Computed values

* SrAs2O6 in P-31m, ion: Mn2+, site: Sr: r2SCAN+U, scaled to measurement Mn²⁺ emission energy (r2SCAN+U) 2.56 eV
* ZnAlON in Pna21: r2SCAN+U, scaled to measurement Mn²⁺ emission energy (r2SCAN+U) 2.09 eV
* SrTa2O6 (strontium metatantalate) in Pnma: r2SCAN+U, scaled to measurement Mn²⁺ emission energy (r2SCAN+U) 2.18 eV
* triclinic CaGe2O5: r2SCAN+U, scaled to measurement Mn²⁺ emission energy (r2SCAN+U) 1.99 eV